DFT results

HSE06 hybrid DFT gives YbCuW<sub>2</sub>O<sub>8</sub> (P2/c, #13) a cell volume V of 294.2 Å³ and a number of formula units Z of 2.
DFT (PBEsol) gives kesterite CZSiS a conventional cell volume (16 atoms) of 280.8 Å³.
HSE06 hybrid DFT predicts that Hf<sub>6</sub>Sc<sub>2</sub>In (Immm, #71) has a unit cell volume (18 atoms) of 409.5 Å³ and a volume per atom of 22.75 Å³.
DFT (PBE) gives β-disilver telluride a cell volume of 281.4 Å³ and a number of formula units Z of 4.
r2SCAN meta-GGA gives InNb<sub>2</sub>Mo<sub>2</sub>O<sub>6</sub> (P4/mbm, #127) a unit cell volume (22 atoms) of 283.4 Å³.
r2SCAN meta-GGA gives Ta<sub>2</sub>Zn<sub>3</sub>Al<sub>14</sub>Ge (R-3m, #166) a cell volume (hexagonal axes) of 951.6 Å³ and a number of atoms in the cell of 60.
rigid-ion Morse (force field) gives SrSc2TiO6 (R32) a unit cell volume (hexagonal axes, 30 atoms) of 383.2 Å³.
rev-vdW-DF2 predicts that AsBr5Cl4 (I-4, no. 82) has a conventional cell volume of 640.0 Å³ and a number of formula units Z of 2.
GFN1-xTB (tight binding) predicts that B2PAs (Pmc21) has a cell volume of 100.2 Å³, a number of atoms in the cell of 8 and a volume per atom of 12.53 Å³.
DFT (PBEsol) predicts that Au<sub>2</sub>Ag<sub>2</sub>SnSb (Pmm2, #25) has a unit-cell volume (12 atoms) of 265.3 Å³.
DFT-LDA predicts that SnSi2GeO8 (P-4m2) has a cell volume of 237.8 Å³ and a number of atoms in the cell of 12.
r2SCAN meta-GGA predicts that SrCaMgAl<sub>3</sub>Si<sub>3</sub>P (Pm, #6) has a volume of the unit cell of 220.7 Å³ and a number of atoms in the cell of 10.
r2SCAN+SOC gives zirconium diphosphide (ZrP<sub>2</sub>) (P6/mmm, #191) a unit cell volume (3 atoms) of 49.15 Å³.
PET-OMAD-S (machine-learned potential) predicts that BaInAs (P6<sub>3</sub>/mmc, #194) has a unit cell volume (6 atoms) of 183.8 Å³.
Stillinger-Weber (force field) predicts that Cd<sub>2</sub>SeTe (P-4m2, #115) has a unit cell volume of 122.9 Å³ and a number of formula units Z of 1.
PET-OMat-S (machine-learned potential) predicts that SrPdMnGe<sub>2</sub> (F222, #22) has a unit cell volume (Z = 4) of 381.9 Å³.
DFT (PBEsol) predicts that ZrMnCo3Cu (R3m) has a cell volume V (hexagonal axes, Z = 3) of 223.5 Å³.
r2SCAN meta-GGA predicts that Mo5Cr (Cmmm) has a cell volume of 181.3 Å³ and a number of atoms in the cell of 12.
r2SCAN+rVV10 gives Au<sub>2</sub>Ag<sub>3</sub> (R-3m, #166) a unit cell volume (hexagonal axes) of 255.1 Å³, a number of atoms in the cell of 15 and a volume per atom of 17.00 Å³.
r2SCAN meta-GGA predicts that ordered Sn<sub>0.5</sub>Ge<sub>0.1</sub>Si<sub>0.4</sub> (Imm2, #44) has a unit-cell volume of 548.2 Å³ and a number of atoms in the cell of 20.
r2SCAN meta-GGA gives KTaW2Si6N12 (P-62m) a unit cell volume (Z = 1) of 264.9 Å³ and a volume per atom of 12.04 Å³.
rVV10 predicts that Hf<sub>2</sub>TiS<sub>2</sub>Se<sub>4</sub> (C2/m, #12) has a unit cell volume of 428.0 Å³, a number of formula units Z of 2 and a volume per atom of 23.78 Å³.
r2SCAN meta-GGA predicts that Ir<sub>2</sub>HfSi (Cmcm, #63) has a unit cell volume (16 atoms) of 245.0 Å³.
DFT (PBEsol) predicts that AuZr<sub>2</sub> (I4/mmm, #139) has a unit-cell volume (Z = 2) of 122.9 Å³ and a volume per atom of 20.49 Å³.